compound  symmetry  case  functional  remark  result
Ag4IBrCl2  No. 82  -  r2SCAN+rVV10  -  mh (∥ ab) 1.5 m_0; effective mass of holes in the c direction 1.3 m_0
Cu6TaNbSe8  No. 216  -  r2SCAN meta-GGA  -  K/μ 1.54; speed of longitudinal sound waves 3.47 km s⁻¹; shear sound velocity 2.05 km s⁻¹; average elastic wave velocity vm 2.27 km s⁻¹; Debye temperature (ΘD) 238 K; κph,min 0.52 W/(m K)
La4YSb5  No. 87  -  r2SCAN+rVV10  -  C16 19.5 GPa
RuP3  P-1  O on P's site, site 2i at 0.18 0.05 0.94  r2SCAN with HSE06 band edges  further charges may be stable  (+/0) donor level above the valence band 1.28 eV; (+/0) donor level below the conduction band 0.64 eV
GaSe(0001) (P63/mmc)/MgF2(110) (P42/mnm) stack  -  -  r2SCAN+rVV10  -  ideal work of separation (W_sep) 0.24 J/m2; shortest distance across the interface 3.04 Å; potential step due to the interface dipole -0.10 eV
pyrite-type GeN2  -  -  DFT-LDA  doubtful  hole effective mass (harmonic mean over directions) 0.486 m_0
NaPbBrF2  No. 99  -  r2SCAN meta-GGA  -  average Bader charge of Na 0.90 e; average Bader charge of Pb 1.48 e; average Bader charge of Br -0.73 e; average Bader charge of F -0.82 e
La2Ni3Sb4  No. 115  -  r2SCAN meta-GGA  -  average imaginary part of the interband relative permittivity (800–2500 nm) 26